Simulation summary

At the r2SCAN meta-GGA level, Sr2Ir2Ga2B (C2/m) shows a second-order elastic constant C46 of -1.0 GPa. At the r²SCAN+U level, CaMo5O8 (P21/c) shows a minimum molybdenum–oxygen bond distance d_min of 1.93 Å and a minimum calcium–oxygen bond distance d_min of 2.33 Å. According to r²SCAN + spin-orbit coupling, Rb2Ag3Cl5 (C2/m) has a VB spin splitting of 0.00 meV, a coefficient α of the SOC-induced valence-band spin splitting of 0.00 eV Å, a spin-orbit-induced spin splitting in the conduction band of 0.00 meV and a CB spin-splitting coefficient α of 0.00 eV Å. At the r2SCAN meta-GGA level, CaCuAl (Pbcm) shows a shear modulus of 29.9 GPa, an E of 77.0 GPa, a ν of 0.29, a calculated density of 3.62 g/cc, a B of 59.9 GPa and a universal elastic anisotropy index of 1.0. According to r2SCAN meta-GGA, LaNiZn (C2/m) has a shear modulus of 19.1 GPa, an E of 52.5 GPa, a ν of 0.37, a calculated density of 7.31 g/cc, a B of 66.3 GPa and a universal elastic anisotropy index of 1.5. At the r²SCAN+rVV10 level, BiAlS3 (P21/c) (remark: without LO-TO splitting) shows an ω_max(Γ) of 447 cm⁻¹. At the r²SCAN+rVV10 level, BaYAgTe2Se (C2/m) shows a bulk modulus of 42 GPa. At the r²SCAN+rVV10 level, Ti3OsSe8 (C2/m) shows a minimum osmium–selenium bond distance d_min of 2.52 Å and a minimum titanium–selenium bond distance d_min of 2.54 Å. At the MS2 level, Fe4Ti3Si (Im-3m) (remark: doubtful: it includes the strain energy of another functional's geometry) shows a heat of formation of -0.56 eV per atom. According to r2SCAN meta-GGA, InGa2AlO6 (C2/c) (at 300 K) has a frequency ω at which the normalized cumulative κ_L of 100 nm grains reaches 50% of 92 cm⁻¹ and a frequency ω at which the normalized cumulative κ_L of 100 nm grains reaches 90% of 233 cm⁻¹. According to r²SCAN+rVV10, K2NdYS4 (P2/m) has an electron band mass of 0.60 m_0. At the r2SCAN meta-GGA level, Sc3In2AlN6 (Amm2) shows an electron band mass of 0.37 m_0. At the r²SCAN+rVV10 level, Tl3PuCl6 (P21/c) shows a minimum plutonium–chlorine bond distance d_min of 2.71 Å and a minimum thallium–chlorine bond distance d_min of 3.08 Å. At the optB88-vdW level, TiSnSSe3 (Cm) shows a computed electronic band gap of 0.16 eV. At the HSE06 hybrid DFT level, PdSiS (P213) shows a computed electronic band gap of 1.00 eV. At the PBEsol+DMFT level, TaVTi2Se8 (P-1) shows a maximum PM-phase persistent d-shell moment of 1.571 μ_B, a largest instantaneous d-shell magnetic moment of 2.241 μ_B and an effective mass enhancement of 2.179.